{"formula": "W2IrCo", "sg": "I4/mmm", "xc": "PBEsol+DMFT", "electronic heat capacity coefficient γ [mJ/(mol K²)]": 5.176}
{"formula": "LaNiGe3", "sg": "Cmmm", "case": "double counting: fixed, bands: r2scan, kelvin: 600", "xc": "r²SCAN+DMFT at 600 K with a fixed double counting", "magnetic ions' share of the states at the poorer edge of the gap by DMFT, taken as 0 if there is no gap or a wide band sets it [%]": 0.00, "electronic heat capacity coefficient by DMFT [mJ/(mol K²)]": 3.85}
{"formula": "Ba4AlSbO8", "sg": "Cmmm", "xc": "r2SCAN", "vibrational entropy (50 K) [J/(mol K)]": 28, "vibrational entropy (100 K) [J/(mol K)]": 95, "vibrational entropy (200 K) [J/(mol K)]": 230, "vibrational entropy (298 K) [J/(mol K)]": 336, "vibrational entropy (600 K) [J/(mol K)]": 556, "vibrational entropy (1000 K) [J/(mol K)]": 728}
{"formula": "SrMg2Pt", "sg": "Cmcm", "xc": "r2SCAN", "isochoric heat capacity (50 K) [J/(mol K)]": 37.6, "isochoric heat capacity (100 K) [J/(mol K)]": 68.4, "isochoric heat capacity (200 K) [J/(mol K)]": 89.2, "isochoric heat capacity (298 K) [J/(mol K)]": 94.8, "isochoric heat capacity (600 K) [J/(mol K)]": 98.4, "isochoric heat capacity (1000 K) [J/(mol K)]": 99.2}
{"formula": "Ca2Pt4SnSb3", "sg": "P-4m2", "xc": "r2SCAN", "energy above hull [meV/atom]": 93, "cohesive energy [eV/atom]": 4.56, "states at Fermi level [per eV per atom]": 0.48, "unenhanced Sommerfeld coefficient [mJ/(mol K²)]": 11.3, "density [g/cm³]": 9.93, "formation energy with spin-orbit coupling [eV/atom]": -0.749}
{"formula": "La3Y4Ag", "sg": "P4/mmm", "xc": "r2SCAN", "energy above hull [meV/atom]": 19, "cohesive energy [eV/atom]": 3.96, "states at Fermi level [per eV per atom]": 0.75, "unenhanced Sommerfeld coefficient [mJ/(mol K²)]": 14.08, "density [g/cm³]": 5.61}
{"formula": "VCu4Zn5", "sg": "P4/mmm", "xc": "r2SCAN", "cohesive energy [eV/atom]": 2.87, "states at Fermi level [per eV per atom]": 0.28, "unenhanced Sommerfeld coefficient [mJ/(mol K²)]": 6.5, "density [g/cm³]": 8.24}
{"formula": "Sc2C", "sg": "R-3m", "xc": "a learned potential, harmonic, on a structure that the potential relaxed and DFT didn't", "ratio of the lowest phonon gap's upper edge to its lower (1 if there is no gap) by a learned potential": 1.09, "zero-point energy by a learned potential [meV per atom]": 58.2, "vibrational entropy at 298 K by a learned potential [J/(mol K)]": 59.4}
{"formula": "TiNbVAl", "sg": "F-43m", "xc": "r2SCAN", "energy above hull [meV/atom]": 34, "cohesive energy [eV/atom]": 5.13, "states at Fermi level [per eV per atom]": 0.33, "unenhanced Sommerfeld coefficient [mJ/(mol K²)]": 3.08, "density [g/cm³]": 5.59, "experimental value": "TiNbVAl (bcc, Im-3m): density 5.59 g/cm³"}
{"formula": "Nb6AlSn", "sg": "Pm-3", "xc": "r2SCAN", "energy above hull [meV/atom]": 23, "cohesive energy [eV/atom]": 5.90, "states at Fermi level [per eV per atom]": 1.29, "unenhanced Sommerfeld coefficient [mJ/(mol K²)]": 24.40, "density [g/cm³]": 8.09, "formation energy with spin-orbit coupling [eV/atom]": -0.222}
{"formula": "amorphous (Hf0.52Zr0.31Si0.17)O2", "xc": "r²SCAN+rVV10", "remark": "a learned potential made the glass", "vibrational entropy at 300 K [k_B per atom]": 2.27, "zero-point energy [meV/atom]": 73.8}
{"formula": "K2Zn3RhF12", "sg": "C2/m", "xc": "r2SCAN", "energy above hull [meV/atom]": 71, "cohesive energy [eV/atom]": 3.68, "states at Fermi level [per eV per atom]": 0.22, "unenhanced Sommerfeld coefficient [mJ/(mol K²)]": 9.4, "density [g/cm³]": 3.53}
{"formula": "VCo3Be2", "sg": "P-3m1", "case": "double counting: fixed, bands: r2scan, kelvin: 600", "xc": "r²SCAN+DMFT at 600 K with a fixed double counting", "magnetic ions' share of the states at the poorer edge of the gap by DMFT, taken as 0 if there is no gap or a wide band sets it [%]": 0.00, "electronic heat capacity coefficient by DMFT [mJ/(mol K²)]": 3.0}
{"formula": "AcCdSi", "sg": "Imma", "xc": "r2SCAN", "energy above hull [meV/atom]": 0.0, "cohesive energy [eV/atom]": 3.64, "states at Fermi level [per eV per atom]": 0.51, "unenhanced Sommerfeld coefficient [mJ/(mol K²)]": 3.57, "density [g/cm³]": 7.64, "formation energy with spin-orbit coupling [eV/atom]": -0.552}
{"formula": "CdSnSbP", "sg": "Cc", "xc": "r²SCAN, harmonic", "zero-point energy by r2SCAN [meV per atom]": 28.5, "vibrational entropy at 298 K by r2SCAN [J/(mol K)]": 155.6}
{"formula": "Y6RuSe5", "sg": "C2/m", "xc": "r2SCAN", "energy above hull [meV/atom]": 0.0, "cohesive energy [eV/atom]": 5.41, "states at Fermi level [per eV per atom]": 0.45, "unenhanced Sommerfeld coefficient [mJ/(mol K²)]": 12.7, "density [g/cm³]": 5.75}
{"formula": "Sc2NiIr3", "sg": "R-3m", "xc": "r2SCAN", "energy above hull [meV/atom]": 8, "cohesive energy [eV/atom]": 6.47, "states at Fermi level [per eV per atom]": 0.74, "unenhanced Sommerfeld coefficient [mJ/(mol K²)]": 10.50, "density [g/cm³]": 12.77, "formation energy with spin-orbit coupling [eV/atom]": -0.801}
{"formula": "(0 1 0) MoInO4 surface", "sg": "Cmmm", "case": "6.8 Å thick film", "xc": "PBEsol+DMFT", "electronic heat capacity coefficient γ [mJ/(mol K²)]": 29.934}
{"formula": "RhTaO4", "sg": "Cmmm", "xc": "r2SCAN", "energy above hull [meV/atom]": 53, "cohesive energy [eV/atom]": 6.27, "states at Fermi level [per eV per atom]": 0.04, "unenhanced Sommerfeld coefficient [mJ/(mol K²)]": 0.54, "density [g/cm³]": 8.63, "formation energy with spin-orbit coupling [eV/atom]": -2.144}
{"formula": "GeTiO4", "sg": "Cmmm", "xc": "PBEsol", "lowest optical phonon at the zone centre (negative if imaginary) [cm⁻¹]": 111.0, "mean linear thermal expansion coefficient at 300 K [10⁻⁶/K]": 6.493, "mean Grüneisen parameter at 300 K": 1.427, "heat capacity at constant pressure at 300 K [J/(mol K)]": 109.62, "entropy at 298.15 K [J/(mol K)]": 93.36}
{"formula": "Au8Al3 with Pt on 13 of 32 Au sites and Ga on 1 of 12 Al sites", "xc": "r2SCAN", "remark": "it fails the test of stability", "volume change on forming from the elements [%]": -1.81, "heat of formation [eV/atom]": -0.474, "energy above competing phases [eV/atom]": 0.12}
{"formula": "ScZr2N3", "sg": "P-3m1", "xc": "r2SCAN", "energy above hull [meV/atom]": 12, "cohesive energy [eV/atom]": 7.00, "states at Fermi level [per eV per atom]": 0.26, "unenhanced Sommerfeld coefficient [mJ/(mol K²)]": 3.66, "density [g/cm³]": 6.30}
{"formula": "In2AlVO6", "sg": "R3", "xc": "r²SCAN+U", "isochoric heat capacity (50 K) [J/(mol K)]": 21, "isochoric heat capacity (100 K) [J/(mol K)]": 64, "isochoric heat capacity (200 K) [J/(mol K)]": 144, "isochoric heat capacity (298 K) [J/(mol K)]": 187, "isochoric heat capacity (600 K) [J/(mol K)]": 231, "isochoric heat capacity (1000 K) [J/(mol K)]": 242}
{"formula": "GaIr2O6", "sg": "P321", "xc": "r2SCAN", "energy above hull [meV/atom]": 72, "cohesive energy [eV/atom]": 4.94, "states at Fermi level [per eV per atom]": 0.47, "unenhanced Sommerfeld coefficient [mJ/(mol K²)]": 9.90, "density [g/cm³]": 9.95, "formation energy with spin-orbit coupling [eV/atom]": -1.172}
{"formula": "RuPt4Ni3", "sg": "I4/mmm", "xc": "PBEsol+DMFT", "electronic heat capacity coefficient γ [mJ/(mol K²)]": 53.208}
{"formula": "fingerite (Cu11V6O26)", "xc": "r2SCAN", "isochoric heat capacity (50 K) [J/(mol K)]": 129, "isochoric heat capacity (100 K) [J/(mol K)]": 353, "isochoric heat capacity (200 K) [J/(mol K)]": 654, "isochoric heat capacity (298 K) [J/(mol K)]": 808, "isochoric heat capacity (600 K) [J/(mol K)]": 985, "isochoric heat capacity (1000 K) [J/(mol K)]": 1041}
{"formula": "Ti2C", "sg": "P42/mnm", "xc": "PBEsol+DMFT", "electronic heat capacity coefficient γ [mJ/(mol K²)]": 5.481}
{"formula": "BaNbS4", "sg": "C2/c", "xc": "r²SCAN+rVV10", "energy above hull [meV/atom]": 129, "cohesive energy [eV/atom]": 4.94, "states at Fermi level [per eV per atom]": 0.24, "unenhanced Sommerfeld coefficient [mJ/(mol K²)]": 3.36, "density [g/cm³]": 3.94}
{"formula": "HfPtCuIn", "sg": "F-43m", "xc": "r2SCAN", "energy above hull [meV/atom]": 38, "cohesive energy [eV/atom]": 5.21, "states at Fermi level [per eV per atom]": 0.34, "unenhanced Sommerfeld coefficient [mJ/(mol K²)]": 3.20, "density [g/cm³]": 13.51, "formation energy with spin-orbit coupling [eV/atom]": -0.617}
{"formula": "La2NiPaS5", "sg": "Cmc21", "xc": "r2SCAN", "energy above hull [meV/atom]": 81, "cohesive energy [eV/atom]": 5.75, "states at Fermi level [per eV per atom]": 0.14, "unenhanced Sommerfeld coefficient [mJ/(mol K²)]": 2.97, "density [g/cm³]": 6.12, "formation energy with spin-orbit coupling [eV/atom]": -2.009}
{"formula": "BaAgHg", "sg": "P-6m2", "xc": "r²SCAN, harmonic, at constant volume", "harmonic heat capacity at 298 K by r2SCAN [J/(mol K)]": 74.1}
{"formula": "Bi4GeTe7", "sg": "P-3m1", "xc": "r²SCAN+rVV10, harmonic, at constant volume", "harmonic heat capacity at 298 K by r2SCAN [J/(mol K)]": 295}